Simulation summary

Crystal; Space group; Theory; Result
KGaGeS4; #82; HISS; "volume of the unit cell 361.1 Å³; number of formula units Z 2"
Sr2AuP; #225; SOGGA; "volume of the unit cell 403.2 Å³; number of atoms in the cell 16; volume per atom 25.20 Å³"
LaBiAl2O6; #121; DFT-PBE; "volume of the unit cell 222.3 Å³; number of formula units Z 2"
Ag5Sn2Te7; #5; r²SCAN+rVV10; "volume of the unit cell 907.2 Å³; number of atoms in the cell 28; volume per atom 32.40 Å³"
osmium digermanide; #12; OFR2; "volume of the unit cell (Z = 4) 186.5 Å³; volume per atom 15.54 Å³"
TaNb2W13; #38; MACE-MPA-0 (machine-learned potential); "volume of the unit cell 524.8 Å³; number of atoms in the cell 32"
Ag2MgPb; #194; LAK; "volume of the unit cell (8 atoms) 197.7 Å³; volume per atom 24.71 Å³"
BiSbSe4; #187; PBE+D3(BJ); "volume of the unit cell 154.9 Å³; number of atoms in the cell 6"
BaH(OH); #62; DFT-r2SCAN; volume of the unit cell (16 atoms) 224.0 Å³
WRuO4; #113; DFT-PBEsol; "volume of the unit cell 128.4 Å³; number of formula units Z 2"
Rb2InAsBr6; R-3; DFT-HSE06; volume of the unit cell (hexagonal axes, Z = 3) 1099 Å³
K2AgRuF6; #225; CHGNet 0.3.0 (machine-learned potential); volume of the unit cell (Z = 4) 686.0 Å³